Calculated properties

YBi(AsO4)2 in I-4m2; r²SCAN; energy separation ΔE to the next valence band: 1.12 eV
trigonal CaErInCl₆ in P3̄1c, #163; r2SCAN+rVV10; energy separation ΔE to the next valence band: 0.36 eV
monoclinic Al<sub>2</sub>B<sub>28</sub>Mg in Cm, #8; r²SCAN; energy separation ΔE to the next valence band: 0.33 eV
tetragonal BeF<sub>5</sub>K<sub>3</sub> in I4/mcm, #140; r²SCAN; energy separation ΔE to the next valence band: 0.00 eV
tetragonal K₂BaSbF in P4/mmm, #123; r2SCAN+rVV10; energy separation ΔE to the next valence band: 0.00 eV
SnGeOF2 in C2/m; r2SCAN+rVV10; energy separation ΔE to the next valence band: 0.31 eV
CsAgHfS3 in P21/m; r2SCAN+rVV10; energy separation ΔE to the next valence band: 0.36 eV
tetragonal KMg<sub>2</sub>NaSb<sub>2</sub> in P4mm, #99; r2SCAN+rVV10; energy separation ΔE to the next valence band: 0.00 eV